Simulation summary

Q: What does r2SCAN+U+rVV10 give for V2Cs3Cl9 (P63/mmc)?
A: The G-modulus is 8.6 GPa, the elastic modulus is 22.0 GPa, the Poisson's ratio ν is 0.28, the D_calc is 3.43 g/cm^3, the K is 16.6 GPa and the universal anisotropy is 0.39.

Task: estimate the r2SCAN+SOC result for Cu4CaAs2 (R-3m) (+2.25% [0001]/[1-100] shear strain).
Answer: N(E) within ~0.2 eV of E_F 0.187 states/eV per atom, strain energy per atom 0.495 meV per atom and shear stress component 0.457 GPa

Task: estimate the r2SCAN + spin-orbit coupling result for hole carriers in Sr3BaO4 (Cmmm).
Answer: thermoelectric power (TEP) at 300 K with doping of 1e+18 per cubic centimetre 653 μV K⁻¹, thermoelectric power (TEP) at 300 K with doping of 1e+19 per cubic centimetre 457 μV K⁻¹, thermoelectric power (TEP) at 300 K with doping of 1e+20 per cubic centimetre 273 μV K⁻¹ and thermoelectric power (TEP) at 300 K with doping of 1e+21 per cubic centimetre 135 μV K⁻¹

Q: What does r2SCAN meta-GGA give for a self-trapped electron polaron in wurtzite-derived cadmium germanium nitride (remark: no self-trapped carrier was found)?
A: The self-trapping energy E_ST is 0.00 eV.

Task: estimate the r2SCAN meta-GGA result for Au6MgLi5 (P2/m).
Answer: intraband plasma frequency 7.16 eV, rms band velocity at the Fermi level 11.0 ×10⁵ m/s, figure of merit ρ_0λ 11.2 ×10⁻¹⁶ Ω m², lowest plasma frequency ω_p 6.97 eV, largest principal plasma frequency 7.40 eV and ρλ along the most favorable axis 10.6 ×10⁻¹⁶ Ω m²

Q: What does r2SCAN meta-GGA give for Ti2As (Pnma)?
A: The enthalpy of formation is -0.9 eV atom⁻¹.

Task: estimate the DFT-LDA result for BiFe2NaO6 (R3) (remark: doubtful: the moment doesn't fit the electron count, so bands are partly filled on this k-mesh).
Answer: largest atomic spin magnetic moment 3.253 Bohr magnetons

Task: estimate the r2SCAN+rVV10 result for RuLaCa2 (Cmcm).
Answer: PDOS(E_F) of calcium 3d orbitals per eV per atom of Ca 0.45, PDOS(E_F) of lanthanum 5d orbitals per eV per atom of La 0.65, PDOS(E_F) of lanthanum 4f orbitals per eV per atom of La 0.051 and PDOS(E_F) of ruthenium 4d orbitals per eV per atom of Ru 0.39

Q: What does r2SCAN meta-GGA give for MgAgP2O7 (C2)?
A: The average Bader volume of Ag is 15.7 Å³, the average Bader volume of Mg is 4.7 Å³, the average Bader volume of P is 2.8 Å³ and the average Bader volume of O is 14.2 Å³.

Q: What does r2SCAN+rVV10 give for BiSnY4N (Cmcm)?
A: The maximum ρλ over the transport axes is 37.9 ×10⁻¹⁶ Ω m² and the transport spin polarisation is 36 %.

Q: What does r2SCAN+rVV10 give for SnSb2Te4 (R-3m) (temperature: 300)?
A: The maximum directional lattice thermal conductivity at 300 K from the Boltzmann transport equation with r2SCAN is 1.48 W/mK, the isotropic average of the lattice thermal conductivity tensor at 300 K without isotopic disorder (phonon Boltzmann equation, r2SCAN meta-GGA) is 1.19 W/mK, the proportion of heat-carrying phonon scattering due to four-phonon interactions in an r2SCAN BTE calculation at 300 K is 11.9 %, the phonon mean free path at 50% cumulative lattice thermal conductivity at 300 K (BTE, r2SCAN) is 7.7 nm and the lattice thermal conductivity enhancement on isotopic purification at 300 K (r2SCAN) is 0.36 %.

Q: What does r2SCAN meta-GGA give for TiFe2Pd9 (P4/mmm)?
A: The main component V_zz of the EFG tensor at Ti is -0.29 ×10²¹ V/m², the Ti quadrupolar asymmetry parameter η_Q is 0.00, the size of the Ti NMR quadrupolar coupling C_Q is 1.76 MHz, the max. NQR freq. (Ti) is 0.376 MHz, the main component V_zz of the EFG tensor at Fe is 0.44 ×10²¹ V/m² and the Fe quadrupolar asymmetry parameter η_Q is 0.00.

Q: What does r2SCAN meta-GGA give for AsPO5 (P212121) (remark: signs depend on the cell's orientation)?
A: The piezoelectric tensor component e14 is 0.10 C/m2, the piezoelectric tensor component e25 is 0.05 C/m2 and the piezoelectric tensor component e36 is 0.05 C/m2.

Q: What does r2SCAN with HSE06 band edges give for a magnesium-site vacancy in Sn2BeMgP4 (I-4) (remark: further charges may be stable)?
A: The (+2/+1) double donor level above the valence band is 0.41 eV, the (+2/+1) double donor level below the conduction band is 1.46 eV, the (+1/0) donor level above the valence band is 0.77 eV, the (+1/0) donor level below the conduction band is 1.11 eV, the (0/-2) transition level above the valence band is 1.08 eV and the (0/-2) transition level below the conduction band is 0.80 eV.

Task: estimate the vdW-DF2 result for Ba2HFI2 (P-4m2).
Answer: lowest Γ-point phonon frequency excluding acoustic modes (imaginary reported as negative) 61.62 cm-1

Q: What does r2SCAN meta-GGA give for GaPdIrMg (Pmmm)?
A: The ε″ (interband, 0.5 eV) is 32, the ε″ (interband, 0.75 eV) is 26, the ε″ (interband, 1 eV) is 26, the ε″ (interband, 1.25 eV) is 25, the ε″ (interband, 1.5 eV) is 18 and the ε″ (interband, 2 eV) is 14.